Pt12ZnSb3 (space group P4/mmm) by r²SCAN → absorption of a small sphere in water (400 to 700 nm) 7.9 μm²/μm³, absorption of a small sphere in water (700 to 1350 nm) 2.6 μm²/μm³
Sr3Zn4Si4 (space group Immm) by r²SCAN → absorption of a small sphere in water (400 to 700 nm) 11 μm²/μm³, absorption of a small sphere in water (700 to 1350 nm) 7.1 μm²/μm³